DFT results

| Formula | Symmetry | Case | Theory | Remark | Result |
|---|---|---|---|---|---|
| anosovite-type Ta3N5 | - | substitutional P on the Ta site, 8f lattice site located at 0, 0.13, 0.56 | HSE | - | transition level above valence band (+4/+3) 1.03 eV; transition level below conduction band (+4/+3) 1.20 eV |
| P2Te2O9 | Cc | substitutional S on the O site, Wyckoff position 4a (0.48, 0.11, 0.39) | HSE | - | transition level above valence band (+2/0) 1.64 eV; transition level below conduction band (+2/0) 3.43 eV |
| Bi2P4O13 | C2/c | N on O's site, site 4e at 0 0.27 0.25 | HSE | - | transition level above valence band (+1/0) 0.58 eV; transition level below conduction band (+1/0) 5.75 eV; transition level above valence band (0/-1) 1.88 eV; transition level below conduction band (0/-1) 4.45 eV |
| 4H-SiC | P6_3mc | complex formed by substitutional O on the C site and substitutional O on the C site | r²SCAN | - | transition level above valence band (+2/0) 1.94 eV; transition level above valence band (0/-1) 2.58 eV |
| Ho2Si4CN6 | P2_1/c | C antisite on the N site, 4e site (0.46, 0.71, 0.99) | DD-RSH-CAM | 4f levels left out | transition level above valence band (+1/0) 0.59 eV; transition level below conduction band (+1/0) 4.42 eV; transition level above valence band (0/-1) 1.91 eV; transition level below conduction band (0/-1) 3.10 eV |
| CdS | P6_3mc | Cd antisite on the S site, Wyck. 2b, frac. coords. 1/3 2/3 0.29 | r2SCAN+rVV10 with HSE06 band edges | further charges may be stable | transition level above valence band (+2/0) 1.66 eV; transition level below conduction band (+2/0) 0.51 eV |
| Cd3TeS2 | Fdd2 | S vacancy, Wyckoff position 8a (0, 0, 0.14) | r2SCAN+rVV10 with HSE06 band edges | further charges may be stable | transition level above valence band (+2/0) 0.82 eV; transition level below conduction band (+2/0) 0.85 eV |
| K2Sn(NH2)6 | R-3 | substitutional Eu on the K site | HSE | further charges may be stable | transition level above valence band (+2/+1) 0.72 eV; transition level below conduction band (+2/+1) 3.11 eV |
| Rb4Th2(P2Se6)3 | P-1 | substitutional N on the Se site, lattice site 2i, frac. coords [0.11, 0.27, 0.83] | r2SCAN+rVV10 with HSE06 band edges | - | transition level above valence band (0/-1) 0.68 eV; transition level below conduction band (0/-1) 1.66 eV |
| Sc2TeS2 | Immm | substitutional N on the Te site | r2SCAN+rVV10 with HSE06 band edges | - | transition level above valence band (0/-1) 0.01 eV; transition level below conduction band (0/-1) 1.52 eV |
| rhombohedral DyOF | - | Dy self-interstitial | r2SCAN with HSE06 band edges | 4f levels left out | transition level above valence band (+3/+2) 4.18 eV; transition level below conduction band (+3/+2) 2.48 eV; transition level above valence band (+2/+1) 4.55 eV; transition level below conduction band (+2/+1) 2.11 eV; transition level above valence band (+1/0) 5.47 eV; transition level below conduction band (+1/0) 1.19 eV |
| Ga7AlP8 | F-43m | substitutional C on the P site, 16e site (0.38, 0.38, 0.38) | HSE | - | transition level above valence band (0/-1) 0.07 eV; transition level below conduction band (0/-1) 2.20 eV |
| HgZnS2 | Cm | substitutional La on the Hg site, Wyckoff position 2a (0.24, 0, 0.73) | r2SCAN with HSE06 band edges | - | transition level above valence band (+1/0) 1.51 eV; transition level below conduction band (+1/0) 0.01 eV |
| LaAlO3 | Cmcm | Si on Al's site, site 8g at 0.13 0.79 0.25 | r2SCAN with HSE06 band edges | further charges may be stable | transition level above valence band (+1/-1) 5.49 eV; transition level below conduction band (+1/-1) 0.59 eV |
| Ag2SO3 | P21/c | N on O's site, site 4e at 0.16 0.62 0.13 | HSE | - | transition level above valence band (+1/0) 0.07 eV; transition level below conduction band (+1/0) 3.44 eV; transition level above valence band (0/-1) 0.86 eV; transition level below conduction band (0/-1) 2.65 eV |
| NaLuS2 | R-3m | Lu on Na's site | r2SCAN with HSE06 band edges | further charges may be stable | transition level above valence band (+2/+1) 3.08 eV; transition level below conduction band (+2/+1) 0.20 eV; transition level above valence band (+1/0) 3.23 eV; transition level below conduction band (+1/0) 0.05 eV |
| SrZnPF | P4/nmm | Zn antisite on the Sr site | r2SCAN with HSE06 band edges | - | transition level above valence band (0/-1) 1.06 eV; transition level below conduction band (0/-1) 0.65 eV; transition level above valence band (-1/-2) 1.39 eV; transition level below conduction band (-1/-2) 0.32 eV |
| Zn2TaN3 | Cmc2_1 | Ta vacancy | r2SCAN with HSE06 band edges | further charges may be stable | transition level above valence band (-3/-4) 3.44 eV; transition level below conduction band (-3/-4) 0.06 eV |
| hexagonal antiperovskite Ba3SbN | - | Sb self-interstitial | HSE | - | transition level above valence band (+1/-1) 0.44 eV; transition level below conduction band (+1/-1) 0.99 eV |
| m-HfO2 | - | complex formed by substitutional Sr on the Hf site and substitutional W on the Hf site | r²SCAN | the host may rearrange around Sr_Hf–W_Hf(+2) | transition level above valence band (+2/0) 0.00 eV |
| AgInTeSe | Cc | substitutional Sr on the Ag site | HSE | - | transition level above valence band (+1/0) 0.91 eV; transition level below conduction band (+1/0) 0.01 eV |
| Cu2CdSiSe4 | Pmn2_1 | Si vacancy | HSE | - | transition level above valence band (+2/+1) 0.38 eV; transition level below conduction band (+2/+1) 1.19 eV; transition level above valence band (+1/-1) 0.59 eV; transition level below conduction band (+1/-1) 0.98 eV |
| Ca3Ti2O7 | Cmc21 | Li on Ca's site, site 8b at 0.19 0.24 0.08 | r2SCAN with HSE06 band edges | - | transition level above valence band (+1/-1) 0.99 eV; transition level below conduction band (+1/-1) 3.07 eV |
| h-BN | P63/mmc | Be on B's site next to Mg on B's site | PBE0 | Be_B–Mg_B(+2) can rearrange into a lower defect; the host may rearrange around Be_B–Mg_B(+1) | transition level above valence band (+2/+1) 0.61 eV |